{"formula": "Al₂GeN₄Zn", "sg": "I-42m", "xc": "self-consistent phonons (a learned potential corrected by r2SCAN, on DFT's structure as the potential relaxed it when warm)", "vibrational entropy at 600 K by SCPH in a potential corrected to r2SCAN [J/(mol K)]": 214.4, "vibrational free energy at 600 K from SCPH with an r2SCAN-corrected potential [meV per atom]": 7.7, "SCPH volume V at T = 600 K with an interatomic potential corrected to the r2SCAN level [A^3/atom]": 10.99, "vibrational anharmonicity σ at 600 K calculated by SCPH with an r2SCAN-corrected machine-learning force field": 0.217}
{"formula": "tetragonal thallium monoselenide (TlSe)", "xc": "self-consistent phonons (a learned potential corrected by r2SCAN+rVV10, on DFT's structure as the potential relaxed it when warm)", "vibrational entropy at 600 K by SCPH in a potential corrected to r2SCAN [J/(mol K)]": 137.2, "vibrational free energy at 600 K from SCPH with an r2SCAN-corrected potential [meV per atom]": -271.2, "degree of anharmonicity at 600 K (SCPH, machine-learned potential corrected to r2SCAN+rVV10)": 0.407}